YCo2Ga5 [Immm] was studied in DFT-r2SCAN, where its net moment equals 0.00 μB/atom.
Al5O6(NO2)(OH)2 [P-1] was studied in r2SCAN+rVV10, where its net moment equals 0.00 μB/atom.
TaNb2WTe8 [No. 44] was studied in r2SCAN+rVV10, where its net moment equals 0.00 μB/atom.
KLiRuF6 [P312] was studied in DFT-r2SCAN, where its net moment equals 0.22 μB/atom.